DFT results

## cubic SeBr4 (selenium(IV) bromide) in No. 217
r2SCAN+rVV10 results
cell volume: 1237 Å³
number of atoms in the cell: 40

## rhombohedral LaBiGa2O6 in No. 146
SG4 results
unit cell volume (hexagonal axes): 353.3 Å³
number of formula units Z: 3
volume per atom: 11.78 Å³

## monoclinic YbInBr4 in No. 10
r2SCAN+rVV10 results
unit cell volume (6 atoms): 196.8 Å³
volume per atom: 32.80 Å³

## orthorhombic Gd2In3Sn3 in No. 47
r2SCAN+rVV10 results
conventional cell volume: 200.2 Å³
number of formula units Z: 1

## tetragonal RbGeO in No. 139
GGA-PBEsol results
unit cell volume (Z = 4): 308.7 Å³

## tetragonal Co3Pt2Ni3 in No. 99
PET-OMat-S (machine-learned potential) results
conventional cell volume: 96.99 Å³
number of formula units Z: 1

## trigonal InGeCrF6 in No. 143
rVV10 results
unit cell volume (Z = 1): 147.3 Å³

## CaB4O7 in P21/c
r2SCANh results
volume of the conventional unit cell (96 atoms): 942.7 Å³